DFT results

When Mo₃MnC₃ (Cmcm) is calculated with GGA-PBE, the unit-cell volume (Z = 4) is 293.7 Å³. When Ag₂PbMgS₄ (I4̄) is calculated with r²SCAN, the unit-cell volume is 394.2 Å³ and the number of atoms in the cell is 16.